Calculated properties

formula	symmetry	functional	volume of the conventional unit cell (Z = 2) [Å³]
intermetallic La$_{3}$Lu	#44	r²SCAN	286.2